## Mg3NiO4 [No. 65]
r²SCAN results
volume of the conventional unit cell (16 atoms): 147.4 Å³

## MgCr2O4 [Fd-3m]
PET-OMat-S (machine-learned potential) results
remark: not the ground state
cell volume V (Z = 8): 611.2 Å³

## rutile germania [No. 136]
SOGGA11 results
volume of the conventional unit cell: 57.17 Å³
number of formula units Z: 2

## InGa2As3 [Cm]
GFN1-xTB (tight binding) results
unit cell volume (Z = 2): 292.8 Å³

## MAX-phase V2CGa
PBEsol results
unit cell volume: 92.72 Å³
number of atoms in the cell: 8

## GeSCl2 [No. 33]
HSE06 results
unit cell volume (Z = 4): 578.6 Å³

## HfNbAs4 [No. 8]
PET-OMat-S (machine-learned potential) results
cell volume V: 232.2 Å³
number of formula units Z: 2

## GePN3 [No. 9]
r²SCAN results
unit cell volume (20 atoms): 239.8 Å³